CaCo2O2(PO4)2 [Fddd] was studied in r²SCAN+U, where its calcium electric field gradient (V_zz) equals -3.83 ×10²¹ V/m², its (V_xx − V_yy)/V_zz at the Ca site equals 0.67, its Ca NQCC (absolute value) equals 3.78 MHz, its frequency of the uppermost Ca NQR line equals 0.771 MHz, its cobalt electric field gradient (V_zz) equals -12.9 ×10²¹ V/m² and its (V_xx − V_yy)/V_zz at the Co site equals 0.85.